DFT results

tetragonal Pb$_{4}$Pt in P4/nbm, No. 125
functional: r²SCAN
energy of formation: -0.17 eV per atom

hexagonal Sn$_{2}$Al$_{3}$RuTi$_{3}$ in P$\bar{6}$2m, No. 189
functional: r²SCAN
energy of formation: -0.36 eV per atom

tetragonal CuAcLaO$_{4}$ in I4mm, No. 107
functional: r²SCAN
energy of formation: -2.83 eV per atom

rhombohedral HfMgO$_{3}$ in R3c, No. 161
functional: r²SCAN+rVV10
energy of formation: -3.49 eV per atom

tetragonal Cu$_{4}$Pd$_{8}$Sr in I4/mmm, No. 139
functional: r²SCAN
energy of formation: -0.23 eV per atom

monoclinic CrMgP$_{4}$O$_{12}$ in C2/c, No. 15
functional: r²SCAN+U
energy of formation: -2.51 eV per atom

Ti2NbIr in Fm-3m
functional: r²SCAN
energy of formation: -0.55 eV per atom

CdCu2O3 in Cmmm
functional: BLYP
remark: doubtful: it includes the strain energy of another functional's geometry
energy of formation: -0.63 eV per atom

tetragonal CoMgLa$_{2}$Sb in P4/mmm, No. 123
functional: r²SCAN+rVV10
energy of formation: -0.54 eV per atom

hexagonal Ta$_{3}$C$_{2}$Si in P6$_{3}$/mmc, No. 194
functional: HSE06
energy of formation: -0.64 eV per atom

orthorhombic AlAuS$_{2}$ in Pccm, No. 49
functional: vdW-DF3-opt1
energy of formation: -0.78 eV per atom

trigonal HfAu$_{2}$S$_{3}$ in P$\bar{3}$m1, No. 164
functional: r²SCAN+rVV10
energy of formation: -0.89 eV per atom

CoNi5Rh2 in Pbam
functional: r²SCAN
energy of formation: 0.00 eV per atom

cubic AlMgLaCa in F$\bar{4}$3m, No. 216
functional: r²SCAN
energy of formation: -0.24 eV per atom

orthorhombic CeBaLiO$_{3}$ in Cmcm, No. 63
functional: r²SCAN+U
energy of formation: -3.03 eV per atom

tetragonal Al$_{3}$CaGe in I4mm, No. 107
functional: r²SCAN
energy of formation: -0.26 eV per atom